crystal, symmetry, case, theory, computed band gap [eV], measured
2H-SiC, P63mc, at 10 GPa, PBE0, 3.92, "SiC (2H, P63mc) at ambient pressure: band gap = 3.33 eV (indirect, exciton gap)"
wurtzite Si₀.₅Ge₀.₅, -, biaxially strained by -1.6% in the (0001) plane, GW (G₀W₀@PBE), 0.87, "Si0.5Ge0.5 (alloy, amorphous): optical gap = 1.43 eV (film, hydrogenated a-Si,Ge:H, about 50 at.% Ge, magnetron sputtered, Tauc plot)"
double perovskite strontium magnesium tungstate, "I4/m, tetragonal", -, HSE, 4.48, "optical gap = 3.6 eV (onset of absorption, approximate)"
Rb2NaSc(BO3)2, P-3m1, -, HSE, 5.62, -
triclinic cobalt pyroborate, "P-1, triclinic", -, HSE, 4.51, -
NaCl-type calcium selenide, -, "(001) plane strained biaxially by +2%, remaining dimensions unchanged", HSE06@PBE, 3.17, "unstrained CaSe (NaCl structure, Fm-3m): band gap = 3.85 eV (2 K, indirect, X-Gamma)"
cubic Ba₂CaO₆Te, "Fm-3m, cubic", -, G0W0 with spin-orbit coupling, 6.10, -
monoclinic N₄Si₂Zr, "Pm, monoclinic", -, LDA, 2.06, -